r2SCAN+rVV10 run on CsAuS3 [C2/c] finished: average electron effective mass = 0.91 m₀
HSE06+D3(BJ) run on monoclinic C₂N₂O₆S₂ [C2/c], at 3 GPa finished: average electron effective mass = 3.25 m₀
HISS run on MgBi2Te4 [R-3m] (remark: doubtful) finished: average electron effective mass = 0.16 m₀
r2SCAN+rVV10 run on triclinic C₁₂H₁₄N₄O₆Zn [P1̄] finished: average electron effective mass = 2.00 m₀